Q: What does r2SCAN give for amorphous Si0.58Ba0.26Zr0.16O1.74 (remark: a learned potential made the glass)?
A: The static dielectric constant is 9.663.

Task: estimate the r2SCAN result for amorphous Sb23As17P9Se51 (remark: a learned potential made the glass).
Answer: static dielectric constant 20.419

Task: estimate the r2SCAN result for amorphous AlHfOxNy (Al:Hf = 55:45, O:N = 80:20) (remark: a learned potential made the glass).
Answer: static dielectric constant 14.366

Q: What does r2SCAN give for amorphous Si0.89Ge0.11O2 (remark: a learned potential made the glass)?
A: The static dielectric constant is 4.03.

Q: What does r2SCAN give for amorphous BSiOxNy (B:Si = 58:42, O:N = 72:28) (remark: a learned potential made the glass)?
A: The static dielectric constant is 4.150.

Q: What does r2SCAN give for amorphous Zr39Al34Ti27 oxide (remark: a learned potential made the glass)?
A: The static dielectric constant is 20.664.

Task: estimate the r2SCAN result for amorphous Ge0.32As0.13Te0.55 (remark: a learned potential made the glass).
Answer: static dielectric constant 23.097

Task: estimate the r2SCAN result for amorphous Ga40Sn36Zn24 oxide (remark: a learned potential made the glass).
Answer: static dielectric constant 12.695

Task: estimate the r2SCAN result for amorphous Sn44Ga29Si27 oxide (remark: a learned potential made the glass).
Answer: static dielectric constant 10.341

Q: What does r2SCAN give for amorphous Si54Al26B20 oxynitride with 35% N (remark: a learned potential made the glass)?
A: The static dielectric constant is 6.287.

Task: estimate the r2SCAN result for amorphous Ta0.85W0.15O2.575 (remark: a learned potential made the glass).
Answer: static dielectric constant 17.971

Q: What does r2SCAN give for amorphous SiBOxNy (Si:B = 52:48, O:N = 90:10) (remark: a learned potential made the glass)?
A: The static dielectric constant is 3.755.

Q: What does r2SCAN give for amorphous Sn56Zn25In19 oxide (remark: a learned potential made the glass)?
A: The static dielectric constant is 14.142.